Calculated properties

SrPt4P6 in P21/c
functional: r2SCAN meta-GGA
energy of the cheapest swap of two unlike atoms: 3.90 eV

Al₄Co₂Fe in I4/mmm, #139
functional: r2SCAN meta-GGA
energy of the cheapest swap of two unlike atoms: 0.20 eV

tetragonal BiLaOS₂
functional: r²SCAN+rVV10
energy of the cheapest swap of two unlike atoms: 1.27 eV

NiMo in P2₁/m, #11
functional: r2SCAN meta-GGA
energy of the cheapest swap of two unlike atoms: 1.21 eV